Calculated properties

Zr2PdGa (P4/mmm) was studied in r2SCAN meta-GGA, where its d$_{NN}$(Zr–Ga) equals 2.93 Å and its d$_{NN}$(Zr–Pd) equals 2.93 Å.
KNiFe(PO$_{4}$)$_{2}$ (P2$_{1}$/c) was studied in r2SCAN+U, where its Ni magnetic moment equals -1.72 μB and its Fe magnetic moment equals 3.93 μB.
chalcopyrite CuGaTe2 (I-42d) was studied in HSE06 hybrid DFT, where its calculated E$_{g}$^dir equals 1.39 eV, its calculated E$_{gap}$ with SO coupling equals 1.14 eV and its calculated smallest same-k valence-to-conduction gap with SOC equals 1.14 eV. As measured, CuGaTe2 (I-42d) has a band gap of 1.23 eV (chalcopyrite).
YScMgGa (F-43m) was studied in r2SCAN meta-GGA, where its volume-normalised absorption cross-section of a small spherical particle in water over 400–700 nm equals 14 μm²/μm³ and its volume-normalised absorption cross-section of a small spherical particle in water over 700–1350 nm equals 3.9 μm²/μm³.
A (11-20)-oriented surface of Ba$_{4}$CaTe$_{5}$ (R-3m) (9.6 Å film) was studied in HSE06 hybrid DFT, where its calculated E$_{g}$ (direct) equals 2.467 eV.
NbVO$_{4}$ (P2/c) was studied in r2SCAN+U, where its √⟨u²⟩ per Cartesian component for Nb at 0 K equals 0.032 Å, its √⟨u²⟩ per Cartesian component for V at 0 K equals 0.038 Å and its √⟨u²⟩ per Cartesian component for O at 0 K equals 0.054 Å.
Cl on O's site in LiNbO2 (P63/mmc) was studied in r2SCAN with HSE06 band edges, where its E$_{ZPL}$ (hole capture, initial charge 0) equals 1.52 eV, its Franck-Condon shift d$_{FC}$ for capture of a hole by a center of charge 0 equals 0.26 eV, its average phonon energy for hole capture in charge state 0 equals 72 meV, its lower limit of the Huang-Rhys parameter for hole capture at q = 0 equals 3.6, its classical hole capture barrier (q = 0) equals 1.54 eV and its PL peak position for radiative hole capture by the 0 charge state equals 1.26 eV.
Within r2SCAN meta-GGA, Sr$_{2}$Pt$_{3}$O$_{8}$ (R-3m) is found to have an effective mass of electrons of 2.20 m_e.
spinel Rb$_{2}$Hg(CN)$_{4}$ was studied in r2SCAN+rVV10, where its average Bader charge of Rb equals 0.90 e, its average Bader charge of Hg equals 0.79 e, its average Bader charge of C equals 0.84 e and its average Bader charge of N equals -1.48 e.
Within r2SCAN meta-GGA, CaCo$_{5}$Zn$_{7}$ (Imm2) (remark: metallic, and in good metals electrons carry most of the heat) is found to have a bulk modulus divided by modulus of rigidity of 2.50, a v$_{l}$ of 4.84 km/s, a transverse sound velocity of 2.47 km/s, a mean acoustic wave velocity of 2.77 km/s, a T$_{D}$ of 344 K and a minimum lattice thermal conductivity of 0.94 W/(m·K).
La7Bi3N2 (I4/mmm) was studied in r2SCAN+rVV10, where its C$_{11}$ equals 117 GPa, its C$_{12}$ equals 31.9 GPa, its C$_{13}$ equals 40.2 GPa, its C$_{33}$ equals 118 GPa, its C$_{44}$ equals 23.3 GPa and its C$_{66}$ equals 36.4 GPa.
Bi$_{2}$CuMnO$_{6}$ (C2) was studied in r2SCAN+U and HSE06 (remark: signs depend on the cell's orientation), where its piezoelectric modulus d$_{14}$ equals 19.4 pC/N, its piezoelectric modulus d$_{16}$ equals 18.1 pC/N, its piezoelectric modulus d$_{21}$ equals 5.4 pC/N, its piezoelectric modulus d$_{22}$ equals -28.6 pC/N, its piezoelectric modulus d$_{23}$ equals 11.7 pC/N and its piezoelectric modulus d$_{25}$ equals 74.4 pC/N.
Within r2SCAN meta-GGA, AuInAg2 (P4mm) is found to have a V/N of 18.8 A^3/atom.
Sc$_{6}$P$_{2}$SeS$_{3}$ (C2/m) was studied in r2SCAN meta-GGA, where its real part of the dielectric constant at a wavelength of 633 nm equals 0.43 and its absorptive part ε$_{2}$ of the complex permittivity for 633 nm light equals 2.4.
Mg$_{3}$MnS$_{4}$ (P2/c) was studied in r2SCAN meta-GGA, where its V$_{zz}$(Mn) equals 0.046 ×10²¹ V/m², its electric field gradient asymmetry η at the manganese nucleus equals 0.10, its unsigned quadrupole coupling constant (QCC) of Mn equals 0.369 MHz and its frequency of the uppermost Mn NQR line equals 0.111 MHz.
Within r2SCAN meta-GGA, HfRhPdPt (Pmmm) is found to have a g(E$_{F}$) of 0.82 per eV per atom.